Computed values

A vacant oxygen site (Va_{O}) in β-plumbous oxide was studied in r2SCAN+rVV10 with HSE06 band edges (remark: further charges may be stable), where its photoluminescence linewidth at 300 K for recombination of a valence-band hole with the defect in charge state 0 equals 0.39 eV. A vacant arsenic site (Va_{As}) in BeSiAsP (I2₁2₁2₁) was studied in r2SCAN with HSE06 band edges, where its photoluminescence linewidth at 300 K for recombination of a valence-band hole with the defect in charge state 0 equals 0.24 eV. An oxygen-on-fluorine antisite (O_{F}) in rhombohedral lanthanum oxide fluoride (R3̄m) was studied in r2SCAN with HSE06 band edges (remark: further charges may be stable), where its photoluminescence linewidth at 300 K for recombination of a conduction-band electron with the defect in charge state 0 equals 0.67 eV. Hydrogen in an interstitial position (Hᵢ) in wolframite-type gallium orthotantalate was studied in DFT-HSE06 (remark: further charges may be stable), where its photoluminescence linewidth at 300 K for recombination of a valence-band hole with the defect in charge state 0 equals 0.71 eV. Within r2SCAN with HSE06 band edges, an antimony atom occupying a selenium lattice site (Sb_{Se}) in LiGeSe₂ (P1̄) (site 2i at 0.29 0.78 0.4) (remark: further charges may be stable) is found to have a photoluminescence linewidth at 300 K for recombination of a valence-band hole with the defect in charge state -1 of 0.33 eV. Within r2SCAN+rVV10 with HSE06 band edges, a vacant selenium site (Va_{Se}) in Ga₇Se₁₀ (R32) (site 9d at 0.59 0 0) (remark: further charges may be stable) is found to have a photoluminescence linewidth at 300 K for recombination of a valence-band hole with the defect in charge state -1 of 0.30 eV. Within r2SCAN with HSE06 band edges, a vacant barium site (Va_{Ba}) in BaSi₆ON₈ (Imm2) is found to have a photoluminescence linewidth at 300 K for recombination of a conduction-band electron with the defect in charge state -1 of 0.70 eV. A tantalum-on-lithium antisite (Ta_{Li}) in lithium metatantalate (Pnma) was studied in r2SCAN with HSE06 band edges (remark: further charges may be stable), where its photoluminescence linewidth at 300 K for recombination of a valence-band hole with the defect in charge state +3 equals 0.59 eV. A chlorine atom occupying an oxygen lattice site (Cl_{O}) in Sc₆WO₁₂ (R3̄) (site 18f at 0.02 0.18 0.88) was studied in r2SCAN with HSE06 band edges (remark: further charges may be stable), where its photoluminescence linewidth at 300 K for recombination of a valence-band hole with the defect in charge state 0 equals 0.67 eV. Within r2SCAN with HSE06 band edges, an aluminum atom occupying a zirconium lattice site (Al_{Zr}) in Zr₂ON₂ (P1) (site 1a at 0.79 0.32 0.04) is found to have a photoluminescence linewidth at 300 K for recombination of a conduction-band electron with the defect in charge state 0 of 0.46 eV. Within r2SCAN+rVV10 with HSE06 band edges, a selenium-on-silicon antisite (Se_{Si}) in olivine-type Ca₂SiSe₄ (remark: further charges may be stable) is found to have a photoluminescence linewidth at 300 K for recombination of a valence-band hole with the defect in charge state -1 of 0.52 eV. A vacant phosphorus site (Va_{P}) in barium hexathiodiphosphate(IV) (P2₁/c) was studied in r2SCAN+rVV10 with HSE06 band edges, where its photoluminescence linewidth at 300 K for recombination of a conduction-band electron with the defect in charge state 0 equals 0.52 eV. A vacant actinium site (Va_{Ac}) in Ac₃Si₂S₈I (C2/c) (site 8f at 0.2 0.38 0.68) was studied in r2SCAN+rVV10 with HSE06 band edges (remark: further charges may be stable), where its photoluminescence linewidth at 300 K for recombination of a conduction-band electron with the defect in charge state -2 equals 0.52 eV. Within r2SCAN with HSE06 band edges, an aluminum atom occupying a germanium lattice site (Al_{Ge}) in CaZrGeO₅ (P1̄) is found to have a photoluminescence linewidth at 300 K for recombination of a conduction-band electron with the defect in charge state 0 of 0.77 eV. A vacant calcium site (Va_{Ca}) in calcium metagermanate perovskite (Pnma) was studied in r2SCAN with HSE06 band edges, where its photoluminescence linewidth at 300 K for recombination of a conduction-band electron with the defect in charge state -1 equals 0.66 eV. A vacant silicon site (Va_{Si}) in monoclinic silicon monoarsenide (site 4i at 0.37 0 0.59) was studied in r2SCAN+rVV10 with HSE06 band edges (remark: further charges may be stable), where its photoluminescence linewidth at 300 K for recombination of a valence-band hole with the defect in charge state -2 equals 0.30 eV. An indium atom occupying a cadmium lattice site (In_{Cd}) in Cd(HF)(AsF₆)₂ (P2₁/c) was studied in r2SCAN with HSE06 band edges, where its photoluminescence linewidth at 300 K for recombination of a valence-band hole with the defect in charge state 0 equals 0.87 eV. Within DFT-HSE06, O vacancy in SrZrO3 (Pnma) (site 4c at 0.48 0.25 0.57) (remark: further charges may be stable) is found to have a photoluminescence linewidth at 300 K for recombination of a valence-band hole with the defect in charge state +1 of 0.63 eV. A vacant antimony site (Va_{Sb}) in Nb₃Sb₂Te₅ (I4̄3m) was studied in r2SCAN with HSE06 band edges, where its photoluminescence linewidth at 300 K for recombination of a conduction-band electron with the defect in charge state +1 equals 0.16 eV. A magnesium atom occupying a lutetium lattice site (Mg_{Lu}) in lutetium digermanate (P1̄) (site 2i at 0.23 0.45 0.24) was studied in r2SCAN with HSE06 band edges (remark: further charges may be stable), where its photoluminescence linewidth at 300 K for recombination of a conduction-band electron with the defect in charge state 0 equals 0.69 eV. A nickel atom occupying a magnesium lattice site (Ni_{Mg}) in 6H-perovskite Ba₃MgSb₂O₉ was studied in r2SCAN with HSE06 band edges, where its photoluminescence linewidth at 300 K for recombination of a conduction-band electron with the defect in charge state +1 equals 0.54 eV. An antimony atom occupying a germanium lattice site (Sb_{Ge}) in Al₂GeO₄F₂ (Pnma) was studied in r2SCAN with HSE06 band edges, where its photoluminescence linewidth at 300 K for recombination of a valence-band hole with the defect in charge state 0 equals 0.81 eV. A vacant oxygen site (Va_{O}) in K₅AgO₂S (P4/mmm) was studied in r2SCAN+rVV10 with HSE06 band edges, where its photoluminescence linewidth at 300 K for recombination of a conduction-band electron with the defect in charge state +1 equals 0.43 eV. Within r2SCAN with HSE06 band edges, a fluorine atom occupying an oxygen lattice site (F_{O}) in SrGeTeO₆ (P312) is found to have a photoluminescence linewidth at 300 K for recombination of a valence-band hole with the defect in charge state 0 of 0.82 eV.